Computed values

According to PET-MAD-S 1.6 (machine-learned potential), tetragonal CaNPt [P4₂/mmc] has a lowest zone-centre optic mode frequency (negative when imaginary) of 57.26 1/cm.